Calculations on GeTiO3 [P21/m] with HLE17 (remark: doubtful) yield an electron effective mass of 1.89 electron masses.

With r2SCAN+rVV10, we obtain for orthorhombic cesium strontium bromide [Pnma, No. 62] an electron density of states mass of 0.36 m_e, an effective density of conduction states at 300 K of 5.3e+18 per cm³, a distance to the next conduction band of 0.59 eV, a hole mass of 6.4 m_e, a hole density of states mass of 11 m_e and an effective density of valence states at 300 K of 9.4e+20 per cm³.